compound & symmetry & system & theory & remark & result \\
\hline
SrDy2O4 & Pnma & - & r²SCAN & - & rms atomic displacement of strontium per Cartesian direction at 0 K 0.040 angstrom; rms atomic displacement of dysprosium per Cartesian direction at 0 K 0.030 angstrom; rms atomic displacement of oxygen per Cartesian direction at 0 K 0.057 angstrom \\
La$_{4}$Sr$_{2}$Sb$_{3}$O$_{2}$ & I4/mmm, no. 139 & - & r2SCAN+rVV10 & - & average volume per atom 28.8 Å³ per atom \\
RuBi$_{2}$O$_{6}$ & P4$_{2}$/mnm, no. 136 & - & r²SCAN & - & V$_{zz}$(Bi) 12.2 ×10²¹ V/m²; bismuth electric field gradient (EFG) asymmetry parameter 0.48; Bi quadrupolar coupling constant C$_{Q}$ (absolute value) 124 MHz; max. NQR freq. (Bi) 20.3 MHz; V$_{zz}$(Ru) 2.29 ×10²¹ V/m²; ruthenium electric field gradient (EFG) asymmetry parameter 0.52 \\
AuS$_{2}$O$_{6}$F$_{2}$ & P$\bar{1}$, no. 2 & - & HSE06 & - & theoretical minimum direct band gap 2.66 eV; theoretical E$_{g}$ (with SOC) 2.53 eV \\
Zr$_{2}$SrBaO$_{6}$ & Amm2, no. 38 & biaxial ε$_{∥}$ = +2%, (100) plane & LDA & - & theoretical E$_{g}$ (direct) 3.603 eV \\
SnAg$_{2}$Se$_{2}$S & Cmc2$_{1}$, no. 36 & S vacancy defect (Vac$_\text{S}$) & DD-RSH-CAM & - & charge-state transition level (0/−1) referenced to the VBM 0.68 eV; charge-state transition level (0/−1) under the CBM 0.39 eV; charge-state transition level (−1/−2) referenced to the VBM 1.00 eV; charge-state transition level (−1/−2) under the CBM 0.06 eV \\
AlSiP & P3m1 & N on P's site, site 1b at 1/3 2/3 0.09, in the growth that favours it most & r2SCAN with HSE06 band edges & - & defect formation energy ΔH$_{D}$,q (q = 0, E$_{F}$ = E$_{V}$) 1.78 eV \\
C$_{12}$H$_{16}$N$_{2}$O$_{5}$S & P$\bar{1}$, no. 2 & - & HSE06 & - & theoretical minimum direct band gap 4.56 eV; theoretical E$_{g}$ (with SOC) 4.56 eV \\
YInSnBr6 & P312 & - & r2SCAN+rVV10 & - & in-plane electron effective mass m*$_{ab}$ 2.0 m_0; electron m* (∥ c) 1.2 m_0 \\
RhSbS & P213 & - & r²SCAN & - & formation energy from the elements -0.69 eV/atom \\
Ca2Ni4InSi3 & P-4m2 & - & r²SCAN & - & interband ε$_{2}$ at 0.5 eV 75; interband ε$_{2}$ at 0.75 eV 52; interband ε$_{2}$ at 1 eV 28; interband ε$_{2}$ at 1.25 eV 23; interband ε$_{2}$ at 1.5 eV 16; interband ε$_{2}$ at 2 eV 11 \\
GaPdLa & Pnma, no. 62 & - & r²SCAN & - & interband ε$_{2}$ at 3 eV 11; interband ε$_{2}$ at 5 eV 7.7 \\
Ti$_{3}$Se$_{4}$ & C2/m, no. 12 & - & r²SCAN & has imaginary modes; without LO-TO splitting & highest Γ-point phonon frequency 303 cm-1 \\
GaAl4Sb5 & Imm2 & - & HSE06 + SOC & - & undoped electrical conductivity over relaxation time at 900 K 0.0019 ×10¹⁸ per Ω m s \\
PdPt2Cu & P4/mmm & - & HSE06 & - & highest phonon frequency at q = 0 for the cell used in the calculation 238.0 cm-1 \\
Pb3SSe2 & C2/m & C2/m order & HSE06 & - & average volume per atom 28.4 Å³ per atom \\